DFT results

Formula	Symmetry	Functional	Remark	Result
triclinic AuSe<sub>3</sub>	#2	optB86b-vdW	-	volume of the unit cell (Z = 2) 182.6 Å³
GaAlNP	Pmm2	PBE+D3(BJ)	-	volume of the unit cell (4 atoms) 60.56 Å³
hexagonal TaSiC<sub>2</sub>	#186	DFT (PBEsol)	-	volume of the unit cell (16 atoms) 195.0 Å³
tetragonal PdNiCu<sub>4</sub>	#123	DFT (PBEsol)	-	volume of the unit cell (6 atoms) 70.33 Å³
tetragonal Ni<sub>3</sub>PdPt<sub>4</sub>Pb<sub>4</sub>	#107	PET-OMat-S (machine-learned potential)	-	volume of the unit cell 438.3 Å³; number of formula units Z 2; volume per atom 18.26 Å³
orthorhombic MgCdSn<sub>2</sub>Se<sub>4</sub>	#65	DFT (PBE)	-	volume of the unit cell 403.0 Å³; number of formula units Z 2
Pt3CuB	R3c	DFT (r2SCAN)	-	volume of the unit cell (hexagonal axes) 402.3 Å³; number of formula units Z 6; volume per atom 13.41 Å³
CsCl-type IrAl	-	DFT (PBE)	-	volume of the unit cell (2 atoms) 27.43 Å³
HfZrTiTeS5	P1	HSE06+D3(BJ)	-	volume of the unit cell 195.8 Å³; number of atoms in the cell 9
tetragonal Fe<sub>4</sub>IrPdGe<sub>2</sub>	#115	HSE03	doubtful: it relaxed to a cell whose proportions differ from the given one's by over 8%	volume of the unit cell (8 atoms) 106.6 Å³
trigonal WNbMo<sub>4</sub>	#164	DFT (LDA)	-	volume of the unit cell (Z = 1) 93.01 Å³
tetragonal MoW<sub>5</sub>Co<sub>2</sub>	#115	DFT (PBEsol)	-	volume of the unit cell 115.0 Å³; number of formula units Z 1
orthorhombic CsNa<sub>2</sub>Ge<sub>2</sub>Cl<sub>7</sub>	#42	DFT (r2SCAN)	-	volume of the unit cell 1351 Å³; number of formula units Z 4
Cs3In2I7	C2/m	r2SCANh	-	volume of the unit cell 1387 Å³; number of atoms in the cell 24
trigonal Ti<sub>15</sub>S<sub>28</sub>	#149	r2SCAN+rVV10	-	volume of the unit cell 839.8 Å³; number of formula units Z 1
Rh5Sn	C2/m	DFT (PBEsol)	-	volume of the unit cell (12 atoms) 174.6 Å³